DFT results

Cd7S3Se2Te2 [Imm2] by GGA-PBE -> volume of the conventional unit cell 836.0 Å³, number of formula units Z 2
PbGe3Te4 [Pm] by GGA-PBEsol -> volume of the conventional unit cell 228.1 Å³, number of formula units Z 1, volume per atom 28.52 Å³
PbSnSeTe [Pmm2, no. 25] by SOGGA -> volume of the conventional unit cell (Z = 2) 234.2 Å³
ScZnAuC<sub>2</sub> [P-4m2, no. 115] by MACE-MPA-0 (machine-learned potential) -> volume of the conventional unit cell 74.18 Å³, number of formula units Z 1, volume per atom 14.84 Å³
Ta5WPb [P4/nmm] by r²SCAN+rVV10 -> volume of the conventional unit cell 269.2 Å³, number of formula units Z 2, volume per atom 19.23 Å³
BaIr<sub>2</sub>GeP [I4mm, no. 107] by r²SCAN -> volume of the conventional unit cell (10 atoms) 209.8 Å³
Ba<sub>3</sub>Se<sub>2</sub>Te [P-3m1, no. 164] by PET-OMAD-S (machine-learned potential) -> volume of the conventional unit cell (Z = 1) 224.2 Å³
Hf<sub>6</sub>GaSb<sub>2</sub> [P-62m, no. 189] by r²SCAN -> volume of the conventional unit cell (9 atoms) 189.3 Å³
ZnMn<sub>2</sub>O<sub>3</sub> [Imm2, no. 44] by r²SCAN+U -> volume of the conventional unit cell 153.1 Å³, number of formula units Z 2
Ni<sub>3</sub>Si<sub>5</sub>Bi [P3m1, no. 156] by GGA-PBEsol -> volume of the conventional unit cell 135.6 Å³, number of formula units Z 1
Zr<sub>2</sub>Ti<sub>3</sub>Ni<sub>2</sub> [C2/m, no. 12] by r²SCAN -> volume of the conventional unit cell 238.0 Å³, number of formula units Z 2
PtNi<sub>3</sub> [P4/mmm, no. 123] by EAM (force field) -> volume of the conventional unit cell 46.49 Å³, number of atoms in the cell 4
MoOs<sub>6</sub> [P6<sub>3</sub>/m, no. 176] by r²SCAN -> volume of the conventional unit cell 199.1 Å³, number of atoms in the cell 14, volume per atom 14.22 Å³
ScGa<sub>3</sub>N<sub>4</sub> [P-6m2, no. 187] by LDA -> volume of the conventional unit cell (8 atoms) 91.04 Å³, volume per atom 11.38 Å³
SrAl<sub>2</sub>HfO<sub>6</sub> [R3, no. 146] by mBEEF -> volume of the conventional unit cell (hexagonal axes) 317.4 Å³, number of formula units Z 3, volume per atom 10.58 Å³
LaMgB<sub>5</sub>O<sub>10</sub> [P2<sub>1</sub>/c, no. 14] by r²SCAN -> volume of the conventional unit cell (Z = 4) 635.8 Å³